Computed values

## orthorhombic Ba2AgAu3 in Fmmm, orthorhombic
r²SCAN results
electronic DOS at the Fermi energy: 0.31 per eV per atom

## orthorhombic LiSCN in Pnma, orthorhombic
r²SCAN results
nearest-neighbour C–N distance: 1.18 Å
nearest-neighbour C–S distance: 1.62 Å
nearest-neighbour Li–N distance: 2.05 Å

## AlCrSe3 in Pnma
r²SCAN results
mean phonon frequency ⟨ω⟩ for Al atoms: 317 cm^-1
mean phonon frequency ⟨ω⟩ for Cr atoms: 219 cm^-1
mean phonon frequency ⟨ω⟩ for Se atoms: 153 cm^-1

## monoclinic Hf3Pt4Si4 in C2/m, monoclinic, Ge-on-Si substitution (next to 3 Hf and 6 Pt), 1 of 12 replaced
r²SCAN results
density of states within about 0.4 eV of the Fermi energy: 0.290 states/eV per atom

## monoclinic Pt2Sn2SeS in P21, monoclinic
r²SCAN results
atomic volume: 20 A^3/atom

## orthorhombic Rb2Mg5As4 in Cmcm, orthorhombic, H interstitial, under the most favorable growth conditions for the defect
r²SCAN+rVV10 with HSE06 band edges results
formation energy E_f of the defect with charge +1 for a Fermi level at the top of the valence band: 0.68 eV
formation energy E_f of the defect with charge -1 for a Fermi level at the top of the valence band: 2.93 eV

## orthorhombic CaAl2S4 in Cccm, orthorhombic, at 600 kelvin
r²SCAN results
50% thermal conductivity accumulation frequency: 84 cm^-1
90% thermal conductivity accumulation frequency: 340 cm^-1

## Zr3CuZn3 in Imm2
r²SCAN results
Zr 4d PDOS at E_F (states/eV/Zr atom): 1.01
Cu 3d PDOS at E_F (states/eV/Cu atom): 0.12
Zn 3d PDOS at E_F (states/eV/Zn atom): 0.018